Computed values

r2SCAN gives MgCd2S3 (space group Imm2) (at 300 K) a median mean free path (MFP) of heat-conducting phonons of 150 nm, a median group speed of heat-conducting phonon modes of 2.3 km s⁻¹ and a median phonon lifetime (heat-carrying modes) of 64 ps.
r2SCAN gives cadmium pyrovanadate (space group #12) (for T = 300 K) a median mean free path (MFP) of heat-conducting phonons of 14 nm, a median group speed of heat-conducting phonon modes of 2.3 km s⁻¹ and a median phonon lifetime (heat-carrying modes) of 5.3 ps.
r2SCAN predicts that Cu2HgSiSe2S2 (space group #42) (for T = 300 K) has a median mean free path (MFP) of heat-conducting phonons of 18 nm, a median group speed of heat-conducting phonon modes of 1.6 km s⁻¹ and a median phonon lifetime (heat-carrying modes) of 12 ps.
r2SCAN predicts that CaMoN3 (space group #12) (for T = 300 K) has a median mean free path (MFP) of heat-conducting phonons of 27 nm, a median group speed of heat-conducting phonon modes of 3.3 km s⁻¹ and a median phonon lifetime (heat-carrying modes) of 7.3 ps.
r²SCAN+U gives CuFeAlO4 (space group P4122) (at 600 K) a median mean free path (MFP) of heat-conducting phonons of 16 nm, a median group speed of heat-conducting phonon modes of 3.7 km s⁻¹ and a median phonon lifetime (heat-carrying modes) of 3.6 ps.
r2SCAN predicts that SrPd(SeO3)2 (space group #15) (for T = 300 K) has a median mean free path (MFP) of heat-conducting phonons of 14 nm, a median group speed of heat-conducting phonon modes of 2.0 km s⁻¹ and a median phonon lifetime (heat-carrying modes) of 6.8 ps.
r2SCAN gives D019 Ti3In (for T = 600 K) a median mean free path (MFP) of heat-conducting phonons of 11 nm, a median group speed of heat-conducting phonon modes of 2.7 km s⁻¹ and a median phonon lifetime (heat-carrying modes) of 4.0 ps.
r2SCAN predicts that AgRu(PO4)2 (space group #12) (for T = 300 K) has a median mean free path (MFP) of heat-conducting phonons of 5.8 nm, a median group speed of heat-conducting phonon modes of 2.6 km s⁻¹ and a median phonon lifetime (heat-carrying modes) of 2.1 ps.
r2SCAN predicts that weberite-type Ho3TaO7 (for T = 300 K) has a median mean free path (MFP) of heat-conducting phonons of 26 nm, a median group speed of heat-conducting phonon modes of 2.6 km s⁻¹ and a median phonon lifetime (heat-carrying modes) of 10 ps.
r2SCAN gives YAg3P2S8 (space group #15) (for T = 300 K) a median mean free path (MFP) of heat-conducting phonons of 18 nm, a median group speed of heat-conducting phonon modes of 1.7 km s⁻¹ and a median phonon lifetime (heat-carrying modes) of 8.2 ps.
r2SCAN gives mullite-type PbAlO(BO3) (for T = 600 K) a median mean free path (MFP) of heat-conducting phonons of 17 nm, a median group speed of heat-conducting phonon modes of 2.2 km s⁻¹ and a median phonon lifetime (heat-carrying modes) of 7.3 ps.
r2SCAN gives Cu3(OH)2F4 (space group P21/c) (at 300 K) a median mean free path (MFP) of heat-conducting phonons of 16 nm, a median group speed of heat-conducting phonon modes of 2.4 km s⁻¹ and a median phonon lifetime (heat-carrying modes) of 5.6 ps.
r2SCAN predicts that double perovskite barium indium niobate (for T = 300 K) has a median mean free path (MFP) of heat-conducting phonons of 9.0 nm, a median group speed of heat-conducting phonon modes of 3.2 km s⁻¹ and a median phonon lifetime (heat-carrying modes) of 4.5 ps.
r2SCAN gives Mg3BN3 (space group P63/m) (at 600 K) a median mean free path (MFP) of heat-conducting phonons of 18 nm, a median group speed of heat-conducting phonon modes of 5.5 km s⁻¹ and a median phonon lifetime (heat-carrying modes) of 3.6 ps.
r2SCAN predicts that BaB5O7F3 (space group #36) (for T = 300 K) has a median mean free path (MFP) of heat-conducting phonons of 2.0 nm, a median group speed of heat-conducting phonon modes of 2.0 km s⁻¹ and a median phonon lifetime (heat-carrying modes) of 1.0 ps.
r2SCAN predicts that Nb2O5 (space group P212121) (at 600 K) has a median mean free path (MFP) of heat-conducting phonons of 8.1 nm, a median group speed of heat-conducting phonon modes of 2.5 km s⁻¹ and a median phonon lifetime (heat-carrying modes) of 3.2 ps.
r2SCAN predicts that Ga3AlO6 (space group R-3) (at 300 K) has a median mean free path (MFP) of heat-conducting phonons of 84 nm, a median group speed of heat-conducting phonon modes of 4.4 km s⁻¹ and a median phonon lifetime (heat-carrying modes) of 15 ps.
r2SCAN predicts that GaRhS3 (space group Pnma) (at 300 K) has a median mean free path (MFP) of heat-conducting phonons of 100 nm, a median group speed of heat-conducting phonon modes of 2.4 km s⁻¹ and a median phonon lifetime (heat-carrying modes) of 39 ps.
r²SCAN+U gives MgNiO2 (space group #166) (for T = 300 K) a median mean free path (MFP) of heat-conducting phonons of 44 nm, a median group speed of heat-conducting phonon modes of 4.5 km s⁻¹ and a median phonon lifetime (heat-carrying modes) of 9.4 ps.
r²SCAN+U gives MnOF (space group #12) (for T = 600 K) a median mean free path (MFP) of heat-conducting phonons of 11 nm, a median group speed of heat-conducting phonon modes of 3.9 km s⁻¹ and a median phonon lifetime (heat-carrying modes) of 2.5 ps.
r2SCAN predicts that beryllium diphosphide (space group #92) (for T = 600 K) has a median mean free path (MFP) of heat-conducting phonons of 150 nm, a median group speed of heat-conducting phonon modes of 4.6 km s⁻¹ and a median phonon lifetime (heat-carrying modes) of 30 ps.
r2SCAN predicts that BaPtV2O8 (space group P-3) (at 300 K) has a median mean free path (MFP) of heat-conducting phonons of 14 nm, a median group speed of heat-conducting phonon modes of 2.1 km s⁻¹ and a median phonon lifetime (heat-carrying modes) of 6.3 ps.
r2SCAN predicts that ordered inverse spinel magnesium orthostannate (space group #91) (for T = 300 K) has a median mean free path (MFP) of heat-conducting phonons of 200 nm, a median group speed of heat-conducting phonon modes of 4.0 km s⁻¹ and a median phonon lifetime (heat-carrying modes) of 34 ps.
r²SCAN+rVV10 gives BaGeP2 (space group #122) (for T = 600 K) a median mean free path (MFP) of heat-conducting phonons of 10 nm, a median group speed of heat-conducting phonon modes of 2.3 km s⁻¹ and a median phonon lifetime (heat-carrying modes) of 4.4 ps.